{"formula": "Mg6Ti2O9", "sg": "C2/m, #12", "xc": "r2SCAN+U", "calculated VBM–CBM gap [eV]": 1.10}
{"formula": "Rh2In3", "sg": "P-3m1", "case": "-1.6% uniaxial strain along [0001]", "xc": "PET-OMat-S (machine-learned potential)", "remark": "without LO-TO splitting", "highest phonon wavenumber at q = 0 (without LO–TO splitting) [cm-1]": 202}
{"formula": "AgInS2", "sg": "Pmn2_1, #31", "xc": "MS0", "density of states within about 0.4 eV of the Fermi energy [states/eV per atom]": 0.063}
{"formula": "Xe", "sg": "Im-3m", "xc": "HSE06+D3", "ρ [g/cc]": 3.007, "average nearest-neighbor distance [Å]": 4.550, "cell length a [Å]": 5.254, "avg. NN distance at the Xe site (8 neighbors) [Å]": 4.550, "measured": "Xe (fcc, Fm-3m): density = 3.78 g/cm³"}